First-principles data

amorphous Ni₅₀W₁₀B₄₀
functional: r2SCAN
remark: a learned potential made the glass; this method failed its lab check
κ_tot(300 K): 4.73 W/(m·K)
electronic contribution to the thermal conductivity at 300 K: 4.04 W/(m·K)
κph at 300 K: 0.69 W/(m·K)